DFT results

formula	symmetry	system	method	remark	result
Cu3CrS4	P-43m	-	DFT-r2SCAN	-	average self-force constant of Cu 88 N/m; average self-force constant of Cr 307 N/m; average self-force constant of S 160 N/m
BaGe	Pnma	-	r2SCAN+rVV10	-	magnetic moment 0.0 μB/atom
Sr2TmBiO6	R-3	-	DFT-r2SCAN	4f levels left out	E_above_hull 13 meV per atom; calculated density 7.37 g cm⁻³; formation energy with SOC -2.658 eV per atom
Ga2AlBN4	P-42m	+1.5% shear strain between [100] and [001]	DSH	-	computed energy band gap 4.7 eV